Computed values

| Compound | Symmetry | Case | Functional | ε_⊥ (normal to the (0001) plane) [%] |
|---|---|---|---|---|
| NaNCO | R3m, #160 | biaxially strained by +2.4% in the (0001) plane | PBEsol | -1.072 |
| HfN | P-62m, #189 | biaxially strained by -1.5% in the (0001) plane | r²SCAN | 0.735 |